First-principles data

[hybrid DFT (HSE06)] Na2YScSe4 (P2/m): unit cell volume (Z = 1) = 195.0 Å³
[MS-PBEl] tetragonal BaCdAu2Ga (I-4m2, #119): unit cell volume (Z = 2) = 246.0 Å³
[DFT (r2SCAN)] trigonal GeSi4C4Sn (P3m1, #156): conventional cell volume (10 atoms) = 132.0 Å³
[DFT-PBE] zinc-blende SnGe: unit cell volume = 244.1 Å³, number of atoms in the cell = 8, volume per atom = 30.52 Å³
[DFT-PBEsol] orthorhombic TaRh (Cmmm, #65): unit cell volume (Z = 4) = 123.9 Å³
[DFT-PBEsol] tetragonal Fe4Ir (I4/m, #87): volume of the unit cell = 117.8 Å³, number of formula units Z = 2
[DFT (r2SCAN)] monoclinic TiAl2 (C2/m, #12): unit cell volume = 378.2 Å³, number of formula units Z = 8
[PET-OMat-S (machine-learned potential)] hcp Pb: volume of the unit cell (2 atoms) = 64.87 Å³
[PET-OMAD-S (machine-learned potential)] orthorhombic CdZn4S3Te2 (Imm2, #44): unit cell volume = 471.4 Å³, number of formula units Z = 2, volume per atom = 23.57 Å³
[MACE-MPA-0 (machine-learned potential)] tetragonal BaSrTa2N2O4 (I-42m, #121): unit cell volume = 277.8 Å³, number of formula units Z = 2, volume per atom = 13.89 Å³
[r2SCAN+rVV10] orthorhombic Nb2BC (Cmcm, #63): volume of the conventional unit cell (16 atoms) = 183.4 Å³, volume per atom = 11.46 Å³
[DFT (r2SCAN)] orthorhombic Pt2GaAl2Ge (Pnma, #62): volume of the conventional unit cell (24 atoms) = 413.3 Å³
[DFT-PBEsol] tetragonal Ir4Rh4Zn4Al3Ge (P-42m, #111): cell volume (Z = 1) = 212.2 Å³
[r2SCAN+SOC] tetragonal Y3Pd2Al (P4/mmm, #123): unit cell volume (Z = 1) = 133.3 Å³
[EAM (force field)] monoclinic Fe2PtCoNi5 (Cm, #8): unit cell volume = 202.4 Å³, number of atoms in the cell = 18
[SevenNet-0 (machine-learned potential)] GaSc3O6 (R3): cell volume V (hexagonal axes, Z = 3) = 344.1 Å³